Compound & Space group & System & Functional & Remark & Result \\
\hline
bixbyite In2O3 & Ia-3, No. 206 & Mg_In-V_In & PBE0 & Mg_In–v_In(+2) can rearrange into a lower defect; the host may rearrange around Mg_In–v_In(+2); v_In(+2) can rearrange into a lower defect; the host may rearrange around v_In(+2) & Eb for Mg_In^{0} + V_In^{2+} ⇌ (Mg_In-V_In)^{2+} (> 0 is attractive) 1.01 eV \\
SrAgIn2 & R-3m, No. 166 & - & r2SCAN & - & worst-axis ρ0λ 44.1 ×10⁻¹⁶ Ω m² \\
ordered Ga0.25Al0.75P0.5Sb0.5 & Amm2, No. 38 & - & HSE06 & doubtful: it includes the strain energy of another functional's geometry & ΔEf -0.40 eV/atom \\
ZnV2O6 & P-1, No. 2 & negative charge carriers (e⁻) & HSE06 + spin-orbit coupling & - & Seebeck coefficient (1e+18 cm⁻³ doping, 300 K) -682 μV K⁻¹; Seebeck coefficient (1e+19 cm⁻³ doping, 300 K) -483 μV K⁻¹; Seebeck coefficient (1e+20 cm⁻³ doping, 300 K) -286 μV K⁻¹; Seebeck coefficient (1e+21 cm⁻³ doping, 300 K) -111 μV K⁻¹ \\